First-principles data

AlGaNb$_{4}$C$_{2}$ (P$\bar{6}$m2, no. 187)
functional: r²SCAN
ε$_{2}$^inter(0.5 eV): 26
ε$_{2}$^inter(0.75 eV): 24
ε$_{2}$^inter(1 eV): 20
ε$_{2}$^inter(1.25 eV): 22
ε$_{2}$^inter(1.5 eV): 19
ε$_{2}$^inter(2 eV): 16

Au$_{4}$Ag$_{2}$Mg$_{2}$Ba$_{3}$ (P$\bar{3}$m1, no. 164)
functional: r²SCAN
Mg–Au nearest-neighbor distance: 2.67 Å
Ag–Au nearest-neighbor distance: 2.75 Å
Ba–Au nearest-neighbor distance: 3.40 Å

CrWV (Cmcm, no. 63)
functional: r²SCAN
heat of formation: 0.02 eV/atom

KErN$_{4}$H$_{8}$ (C2/c, no. 15)
functional: r²SCAN
electron occupation of the 1s subshell per hydrogen atom: 0.4
occupied H 1s band center relative to the valence band maximum: -5.56 eV